compound  symmetry  method  unit-cell volume (Z = 1) [Å³]  volume per atom [Å³]
FePaV2O6  P1  r²SCAN+U  117.3  11.73